DFT results

NaHoGeO4 [Pnma], at 300 K by DFT (r2SCAN) => lattice contribution to the thermal conductivity along a within one grain of size 100 nm 2.5 W/m·K, single-grain lattice thermal conductivity κ_l (b axis, 100 nm grain) 4.0 W/m·K, κ_L along c in a single 100 nm grain 2.8 W/m·K
CuCoAlO4 [#76] by r2SCAN+U => per-atom electron population of the occupied Cu(3d) states 9.1, mean energy of the filled copper 3d states measured from the valence band edge -3.49 eV, per-atom electron population of the occupied Co(3d) states 7.2, mean energy of the filled cobalt 3d states measured from the valence band edge -1.88 eV, per-atom electron population of the occupied Al(3p) states 0.6, mean energy of the filled aluminum 3p states measured from the valence band edge -4.48 eV
K2MgV2O7 [#113], temperature: 300 by Boltzmann equation in the hybrid HSE06 => HSE06 lattice thermal conductivity κ_lat at room temperature, averaged over x, y and z 1.18 W/m·K, lowest directional lattice thermal conductivity at room temperature from the Boltzmann transport equation with HSE06 0.58 W/m·K, max-to-min anisotropy ratio of the phonon thermal conductivity at room temperature from HSE06 BTE calculations 2.57, mode-averaged relative phonon linewidth ⟨Γ/ω⟩ (HSE06 + BTE, 300 K) 5.98 %, coherence (tunnelling) conductivity normalised to total κ_L at room temperature (HSE06 + BTE) 39.61 %
KAl(CN2)2 [#118], (100) slab by DFT (r2SCAN) => surface energy 0.47 J/m2
Sc6ZrSnO2 [#8] by DFT-PBEsol => lowest ω_opt(Γ) (< 0 if imaginary) 93.99 cm^-1
P42/mnm SnO2(101)/R-3m MgB9N(0001) by r2SCAN+rVV10 => work of separation W_sep 2.90 J/m2, minimum interfacial distance 1.41 Å, interface dipole (ID) 0.970 eV
Mo2CoB2 [#71] by DFT (r2SCAN) => volume per atom 10.1 Å³/atom
NaCaNi2N2 [P42/nnm], double counting: fixed, bands: r2scan, kelvin: 600 by r2SCAN+DMFT at 600 K with a fixed double counting, paramagnetic => E_g (DMFT, paramagnetic) 0.0 eV, mass renormalisation factor within DMFT 1.42, linear specific-heat coefficient γ (DMFT, per f.u.) 8.3 mJ/(mol K²), largest persistent on-site moment along one axis in the paramagnetic DMFT solution 0.14 μ_B, largest equal-time local moment ⟨m_z²⟩^(1/2) from dynamical mean-field theory (DMFT) 1.10 μ_B
KFeO6Br [#149], at a pressure of 5 GPa by hybrid DFT (HSE06) (remark: doubtful: two programs disagree under PBEsol) => calculated VBM–CBM gap 3.00 eV
Hf5Mn4Ga [P4/mmm], (110) surface, 4.5 Å film by hybrid DFT (HSE06) (remark: doubtful: it includes the strain energy of another functional's geometry) => surface energy 1.30 J/m2
luzonite Ga3AlAs4 [P-43m] by DFT (r2SCAN) => low-frequency dielectric constant 12.6
Lu2ZnO4 [C2/m] by DFT (r2SCAN) => Fröhlich coupling constant α for electrons 2.06, electron polaron binding energy E_p 126 meV, polaron mass for electrons 0.76 m0, Frohlich coupling strength for holes 3.99, binding energy E_pol of a hole polaron 251 meV, mean longitudinal optical phonon energy 60 meV